With HSE, we obtain for Hf1 K1 Rb1 S3 [C2/c] a computed minimum vertical gap between the valence and conduction bands of 3.40 eV, a computed band-gap energy (incl. SOC) of 3.16 eV and a computed minimum vertical band gap in the presence of SOC of 3.39 eV.